Simulation summary

[AM05] trigonal CaAl2Si2 in P-3m1: volume of the conventional unit cell = 102.9 Å³, number of formula units Z = 1
[PBEsol] tetragonal SrAcO2I in I4mm: cell volume V (Z = 2) = 248.1 Å³
[r2SCAN+rVV10] monoclinic La6Sn2GeTe3 in C2/m: unit cell volume (Z = 2) = 820.8 Å³, volume per atom = 34.20 Å³
[PBEsol] CaPdRuGe2 in I-4m2: unit cell volume = 178.3 Å³, number of atoms in the cell = 10
[r2SCAN] NiPb3 in Pnma: cell volume = 410.6 Å³, number of atoms in the cell = 16
[EAM (force field)] orthorhombic TiFe5Co3 in Imm2: unit cell volume (Z = 2) = 214.9 Å³
[PBEsol] monoclinic Be2Zn2TeSe3 in Pm: volume of the unit cell = 166.7 Å³, number of atoms in the cell = 8, volume per atom = 20.84 Å³
[PBEsol] orthorhombic AgCu2Al in Pmmn: unit cell volume (8 atoms) = 107.2 Å³